Calculated properties

DFT (r2SCAN) predicts that La2Pt3Zn2 [Cmcm] has a unit cell volume of 588.0 Å³ and a number of atoms in the cell of 28. DFT (r2SCAN) gives MnAu8Al2 [P-1] a unit cell volume of 190.5 Å³ and a number of atoms in the cell of 11. r2SCAN+rVV10 predicts that CaZn2As2 [P-3m1] has a unit cell volume (Z = 1) of 102.7 Å³ and a volume per atom of 20.53 Å³. r2SCAN+rVV10 gives MgSi(OH)6 [R3] a unit cell volume (hexagonal axes, Z = 3) of 290.6 Å³ and a volume per atom of 6.920 Å³.